When an arsenic substitutional on silicon in La2Si2O7 (space group P1, #1) (crystallographic site 1a located at 0.46, 0.87, 0.05) is calculated with hybrid DFT (HSE06), the trap level E_t − E_v (+/-) is 3.65 eV, the trap depth E_c − E_t (+/-) is 2.51 eV, the trap level E_t − E_v (-/3-) is 5.88 eV and the trap depth E_c − E_t (-/3-) is 0.28 eV.
When Pt2TiSn (space group Cmcm, #63) is calculated with DFT (r2SCAN), the V/N is 18 Å³ per atom.
When Mn6Ni16As7 (space group Fm-3m) is calculated with DFT (r2SCAN), the Ni–As nearest-neighbor distance is 2.30 Å and the Mn–Ni nearest-neighbor distance is 2.65 Å.
When Cs2SrI3Cl (space group Immm, #71) (at the lattice parameters of Cs2CaI3Cl) is calculated with DFT (r2SCAN), the lowest q = 0 optical phonon frequency ν_opt (minus sign if imaginary) is -35.11 cm^-1, the average ε_∞ is 2.893 and the orientationally averaged refractive index in the long-wavelength limit is 1.701.
We ran LAK on InGeSb2 (space group R-3m) and found that its formation enthalpy is 0.2 eV atom⁻¹.
We ran DFT (r2SCAN) on Sc3GaO6 (space group Cmc21, #36) and found that its powder d_eff is 1.57 pm/V, its maximum SHG coefficient d for parallel pump and harmonic polarizations is 2.88 pm/V and its Miller coefficient is 0.041 pm/V.
When the tetragonal Pd4Se (100)/trigonal CaZn2P2 (10-11) interface is calculated with r²SCAN+rVV10, the shortest film–substrate distance is 2.30 Å and the interfacial dipole is 1.17 eV.
We ran r²SCAN+rVV10 with HSE06 band edges on an orthorhombic Rb2ZnCl4 (001)/hexagonal MoTe2 (0001) heterostructure and found that its valence band discontinuity ΔE_v (positive if higher in Rb2ZnCl4) is -2.29 eV and its conduction band discontinuity ΔE_c (positive if higher in Rb2ZnCl4) is 2.46 eV.
When SrBi2TiO6 (space group R3) is calculated with r²SCAN shifted to the HSE06 gap + spin-orbit coupling, the direct absorption edge (α = 1 μm⁻¹) is 3.40 eV, the calculated blueshift of the absorption onset from the bandgap is 0.04 eV, the direct absorption edge (α = 10 μm⁻¹) is 3.45 eV, the direct optical absorption coefficient α at λ = 589 nm is 0.00 per μm and the ideal solar cell efficiency for a 0.5 μm thick absorber with direct absorption only is 1.7 %.
We ran r²SCAN+U on NbV5(PO4)6 (space group P1, #1) and found that its number of 4d electrons per niobium atom in filled states is 2.5, its occupied Nb 4d band centre relative to the VBM is -7.11 eV, its number of 3d electrons per vanadium atom in filled states is 3.2, its occupied V 3d band centre relative to the VBM is -2.02 eV, its number of 3p electrons per phosphorus atom in filled states is 1.0 and its occupied P 3p band centre relative to the VBM is -7.44 eV.
We ran r²SCAN+rVV10 shifted to the HSE06 gap on YPuI6 (space group C2, #5) and found that its refractive index (589 nm, nearly ⊥ ab plane) is 2.01, its RI at 589 nm (vibration direction 6° from a) is 2.06 and its refractive index at 589 nm for light polarized along b is 2.06.
We ran DFT (r2SCAN) on La6Pt2Sn (space group Immm, #71) and found that its mean atoms-in-molecules (AIM) charge on La is 0.97 e, its mean atoms-in-molecules (AIM) charge on Pt is -1.94 e and its mean atoms-in-molecules (AIM) charge on Sn is -1.94 e.